At the r2SCAN level, Ca2Rh2InSn3 (space group Cm) shows a C44 of 65.9 GPa, a C55 of 42.4 GPa, a C66 of 32.7 GPa, a C15 of 0.7 GPa, a C25 of 1.3 GPa and a C35 of 0.1 GPa.
At the HSE06 level, triclinic C₂₂H₂₀N₆NiS₄ (space group P1̄) shows a calculated bandgap energy of 2.02 eV.